First-principles data

Task: estimate the r2SCAN result for V4Ru3Ge in Im-3m.
Answer: unit cell volume 219.4 Å³ and number of atoms in the cell 16

Q: What does PET-OMat-S (machine-learned potential) give for Ta in Fm-3m?
A: The unit cell volume is 75.61 Å³ and the number of atoms in the cell is 4.

Q: What does r2SCAN give for KN12Si6TaW2 in P-62m, #189?
A: The unit cell volume is 264.9 Å³ and the number of atoms in the cell is 22.

Q: What does r2SCAN give for BaO9TeW2 in P2_1, #4?
A: The unit cell volume is 367.4 Å³ and the number of formula units Z is 2.

Q: What does PET-OMat-S (machine-learned potential) give for CuOTeY in P4/nmm, #129?
A: The unit cell volume (8 atoms) is 151.0 Å³.

Q: What does LDA give for CdSe2Zn in R3m, #160?
A: The unit cell volume (hexagonal axes, 12 atoms) is 290.2 Å³ and the volume per atom is 24.19 Å³.

Q: What does PBEsol give for Mg2STe in P4/mmm, #123?
A: The unit cell volume (4 atoms) is 87.39 Å³.

Q: What does PET-OMAD-S+D3(BJ) (machine-learned potential) give for B1 aluminum nitride?
A: The unit cell volume (8 atoms) is 64.83 Å³ and the volume per atom is 8.104 Å³.